First-principles data

At the AMSET (on r2SCAN's bands) level, Bi2MgO4 [#12] shows a mobility of electrons in the photodiode of 36.2 cm²/(V s) and a mobility of holes in the photodiode of 5.9 cm²/(V s).
At the AMSET (on r2SCAN's bands) level, FeAsS [P21/c] shows a mobility of electrons in the photodiode of 23.5 cm²/(V s) and a mobility of holes in the photodiode of 27.8 cm²/(V s).
According to AMSET (on r2SCAN's bands), Al4As2S3 [Cc] (wavelength: 266, thickness: 1200, diameter: 40, bias: 3, gap: HSE06, bands: semilocal) has a mobility of electrons in the photodiode of 147.0 cm²/(V s) and a mobility of holes in the photodiode of 15.5 cm²/(V s).